At the r2SCAN level, TaZn8 intermetallic (I4/mmm, No. 139) shows a cell volume V of 259.4 Å³ and a number of formula units Z of 2. According to PBEsol, ZrTiAu intermetallic (I4mm, No. 107) has a unit cell volume (Z = 2) of 111.0 Å³ and a volume per atom of 18.50 Å³. According to r2SCAN, zirconium nickel palladium arsenide (Zr3Ni3PdAs4) (Pm, No. 6) has a unit-cell volume (Z = 1) of 182.8 Å³. According to PET-OMat-S (machine-learned potential), AuAg2 intermetallic (Immm, No. 71) has a cell volume (6 atoms) of 106.9 Å³. According to r2SCAN, Sc2TiCu (P4/mmm) has a cell volume V (Z = 1) of 76.64 Å³ and a volume per atom of 19.16 Å³. According to r2SCAN, Ge2BiSbTe5 (Cm, No. 8) has a cell volume V (Z = 2) of 591.3 Å³ and a volume per atom of 32.85 Å³. According to PBEsol, Mo2Si2C (P63/mmc, No. 194) has a unit cell volume (Z = 2) of 136.5 Å³ and a volume per atom of 13.65 Å³. According to r²SCAN+U+rVV10, hohmannite (Fe2O(SO4)2·8H2O) (P-1, No. 2) has a unit cell volume (74 atoms) of 656.4 Å³. At the r2SCAN level, Ba3SrSb2O9 (P-1) shows a cell volume (30 atoms) of 492.0 Å³. According to r²SCAN+U, KCrBr2F2 (P2/c) has a cell volume V of 288.0 Å³, a number of atoms in the cell of 12 and a volume per atom of 24.00 Å³. At the r2SCAN level, cesium sodium calcium hydride (CsNaCaH4) (I4mm, No. 107) (remark: doubtful: it relaxed to a cell whose proportions differ from the given one's by over 8%) shows a unit cell volume (14 atoms) of 302.4 Å³. At the PBE0-1/3+SOC level, RbBrF2 (P63/mmc) shows a volume of the conventional unit cell of 221.1 Å³, a number of formula units Z of 2 and a volume per atom of 27.64 Å³. At the r²SCAN+D3(BJ) level, CO2 (Pa-3) shows a unit-cell volume (12 atoms) of 166.0 Å³ and a volume per atom of 13.83 Å³. According to HSE06, LaAu2ZnGa intermetallic (F222, No. 22) has a unit cell volume of 425.2 Å³ and a number of formula units Z of 4. According to r2SCAN, Mn2Ga9 intermetallic (P21/c, No. 14) has a volume of the unit cell (22 atoms) of 372.5 Å³. At the r²SCAN-L level, sodium fluoride (NaF2) (C2/m, No. 12) shows a volume of the conventional unit cell (Z = 4) of 147.6 Å³. According to LDA, ordered Hf0.25Zr0.75O2 (P-4m2, No. 115) has a unit-cell volume of 128.9 Å³ and a number of atoms in the cell of 12. At the r²SCAN+rVV10 level, Hf4S6SeTe (P3m1, No. 156) shows a volume of the conventional unit cell of 283.2 Å³, a number of formula units Z of 1 and a volume per atom of 23.60 Å³. According to PET-OMat-S (machine-learned potential), cubic Li2S has a cell volume V of 184.9 Å³ and a number of formula units Z of 4. According to r2SCAN, Cu3Au-type NiPt3 (remark: doubtful) has a cell volume V of 57.30 Å³, a number of formula units Z of 1 and a volume per atom of 14.32 Å³. At the r²SCAN+D3(BJ) level, CaAgSCl (R-3m, No. 166) shows a unit cell volume (hexagonal axes) of 548.2 Å³, a number of formula units Z of 6 and a volume per atom of 22.84 Å³. At the SevenNet-0 (machine-learned potential) level, BaCdB2O5 (C2, No. 5) shows a volume of the unit cell of 263.8 Å³ and a number of formula units Z of 2. At the r²SCAN+rVV10 level, lanthanum bismuth sulfide (La2BiS5) (P21, No. 4) shows a unit cell volume (Z = 4) of 760.6 Å³. According to PBEsol, TiMo (Cmmm) has a cell volume V of 61.59 Å³ and a number of formula units Z of 2.